1. CsLi5Bi2 [P3m1]: DFT-r2SCAN volume of the unit cell 231.1 Å³, number of formula units Z 1, volume per atom 28.89 Å³
2. rhombohedral GaAl<sub>3</sub>BAs<sub>5</sub> [R3m]: r2SCAN+D3(BJ)-ATM volume of the unit cell (hexagonal axes) 625.7 Å³, number of atoms in the cell 30
3. AuCu3-type ScIn3 [Pm-3m]: DFT (LDA) volume of the unit cell 84.18 Å³, number of formula units Z 1, volume per atom 21.04 Å³
4. Sn2ZrTiO6 [P4mm]: DFT-PBEsol volume of the unit cell (10 atoms) 134.4 Å³, volume per atom 13.44 Å³
5. triclinic Ag<sub>16</sub>Mg<sub>7</sub>PdSi<sub>8</sub>Se<sub>32</sub> [P1]: HSEsol volume of the unit cell (Z = 1) 1554 Å³, volume per atom 24.28 Å³
6. spinel HgCr<sub>2</sub>S<sub>4</sub>: DFT-PBE volume of the unit cell 1102 Å³, number of atoms in the cell 56
7. monoclinic NaP<sub>2</sub>SbSe<sub>6</sub> [C2]: PBE+D3(BJ) volume of the unit cell 519.4 Å³, number of atoms in the cell 20
8. orthorhombic NbV<sub>2</sub>Si<sub>6</sub> [C222]: DFT-r2SCAN volume of the unit cell (18 atoms) 238.5 Å³, volume per atom 13.25 Å³
9. alpha-Ga2O3 [R-3c]: DFT-PBE volume of the unit cell (hexagonal axes) 302.5 Å³, number of formula units Z 6
10. tetragonal VCuAs [P4/nmm]: DFT-HSE06 volume of the unit cell (Z = 2) 84.74 Å³
11. PdCuAu14 [P4/mmm]: DFT-r2SCAN volume of the unit cell (16 atoms) 272.6 Å³
12. orthorhombic CI<sub>3</sub>F [Pnma]: r2SCAN+D3(BJ)+SOC volume of the unit cell (Z = 4) 642.9 Å³
13. tetragonal MgAl<sub>2</sub>SiN<sub>4</sub> [I-42m]: r2SCANh volume of the unit cell 166.7 Å³, number of formula units Z 2
14. Ga3Al4PAs6 [Cm]: GFN1-xTB (tight binding) volume of the unit cell 628.6 Å³, number of formula units Z 2
15. tetragonal Sr<sub>2</sub>NbO<sub>4</sub> [I4/mmm]: r2SCAN+rVV10 volume of the unit cell (Z = 2) 202.3 Å³
16. orthorhombic Au<sub>6</sub>Mn<sub>5</sub> [Immm]: MACE-MPA-0 (machine-learned potential) (remark: not the ground state) volume of the unit cell (22 atoms) 382.7 Å³, volume per atom 17.40 Å³